r²SCAN gives Ga2Ir4FeMg (space group P4/mmm, tetragonal) an E_f of -0.46 eV atom⁻¹.

r²SCAN gives Ga2CuIr2FeTi2 (space group P-4m2, tetragonal) an E_f of -0.59 eV atom⁻¹.

r²SCAN predicts that Pd2ZnNa2O6 (space group C2/m, monoclinic) has an E_f of -1.15 eV atom⁻¹.

revPBE gives RbAuI3 (space group C2/m) (remark: it relaxed far from the starting structure) an E_f of -0.70 eV atom⁻¹.

r²SCAN+rVV10 predicts that C12H12CuN10O2 (space group P21/c, monoclinic) has an E_f of -0.07 eV atom⁻¹.

r²SCAN gives SiGe9 (space group I-4m2) an E_f of 0.01 eV atom⁻¹.

r²SCAN gives Al5Zn2La (space group Immm, orthorhombic) an E_f of -0.23 eV atom⁻¹.

r²SCAN+U gives V2Co2BaO8 (space group R-3, rhombohedral) an E_f of -2.32 eV atom⁻¹.